| Crystal | Symmetry | System | Method | Electronic specific heat coefficient C_el/T [mJ/(mol K²)] |
|---|---|---|---|---|
| Zr2CoSi3 | P63/mmc | - | PBEsol+DMFT | 6.540 |
| Pd2CuAl | Fm-3m | - | PBEsol+DMFT | 3.324 |
| ZrPdCuSn | F-43m | - | PBEsol+DMFT | 3.204 |
| Ga2Mn | P4/mmm | - | PBEsol+DMFT | 30.75 |
| Ag3HfRhTi | P4mm | - | PBEsol+DMFT | 22.002 |
| Co2Cr(010) | Cmcm | slab thickness = 12.8 Å | PBEsol+DMFT | 20.751 |
| Al2VW3 | P4/mmm | - | PBEsol+DMFT | 10.434 |
| cobalt diselenide(001) (CoSe2) | Fd-3m | slab thickness = 4.8 Å | PBEsol+DMFT | 4.767 |
| C4Nb4Zr | I4/m | - | PBEsol+DMFT | 10.530 |
| Mo2V2W | R-3m | - | PBEsol+DMFT | 7.695 |
| ordered W0.75Mo0.25N | P3m1 | - | PBEsol+DMFT | 3.076 |
| PdPt4 | C2/m | - | PBEsol+DMFT | 23.635 |
| Ni2Se3Sn(0001) | P-3m1 | slab thickness = 5.1 Å | PBEsol+DMFT | 8.676 |
| VNiGe | Pnma | - | PBEsol+DMFT | 8.961 |
| Fe2GaGe | Fm-3m | - | PBEsol+DMFT | 15.576 |
| S2Se4V3 | P-3m1 | - | PBEsol+DMFT | 39.303 |
| CoFe5 | Amm2 | uniaxial [100] strain of +0.8% | PBEsol+DMFT | 28.002 |
| Ge6MoZr2(001) | C222 | slab thickness = 6.9 Å | PBEsol+DMFT | 16.002 |
| AgCo3Cu4 | Cm | - | PBEsol+DMFT | 138.72 |
| Rh5Co | P-3m1 | -0.5% biaxial strain in the (0001) plane | PBEsol+DMFT | 35.208 |
| Al3Co4Si | P4/mmm | - | PBEsol+DMFT | 23.448 |
| MoCu3 | Pmmn | - | PBEsol+DMFT | 12.448 |
| Al6Ru2W | Fmmm | - | PBEsol+DMFT | 14.427 |
| L12 Rh3Zr | Pm-3m | - | PBEsol+DMFT | 8.904 |
| HfNbO4 | C2/m | - | PBEsol+DMFT | 5.700 |
| NiPV6 | P3 | - | PBEsol+DMFT | 33.624 |
| SrRhSn | P4/nmm | +1% uniaxial strain along [110] | PBEsol+DMFT | 7.797 |
| C6CrMo2Nb3 | C2/m | - | PBEsol+DMFT | 25.98 |
| Ti2Pt2In | P4/mbm | (100) surface, 7.4 Å film | PBEsol+DMFT | 9.950 |
| CoIr3Ge2 | P-6m2 | - | PBEsol+DMFT | 11.814 |
| Co3Si | Pmmn | - | PBEsol+DMFT | 35.044 |
| PdPt2Se5Te | Cm | - | PBEsol+DMFT | 6.372 |